{"formula": "VIrSi", "sg": "P-6m2, No. 187", "xc": "r²SCAN", "L* (CIELAB colour)": 76, "CIE a*": 2, "CIELAB b* (+ yellow, − blue)": -5, "C*": 5}
{"formula": "BiRh2Se2", "sg": "P21/m, No. 11", "xc": "r²SCAN", "L* (CIELAB colour)": 77, "CIE a*": -1, "CIELAB b* (+ yellow, − blue)": 5, "C*": 5}
{"formula": "Y6Cu2Al", "sg": "Immm, No. 71", "xc": "r²SCAN", "interband contribution to ε2 at 3 eV": 9.4, "interband contribution to ε2 at 5 eV": 5.0}
{"formula": "Nd2Ta2O7Cl2", "sg": "C2/m", "case": "at 600 K", "xc": "r²SCAN", "phonon frequency below which 50% of the heat is carried for a grain size of 100 nm [cm-1]": 79, "phonon frequency below which 90% of the heat is carried for a grain size of 100 nm [cm-1]": 356}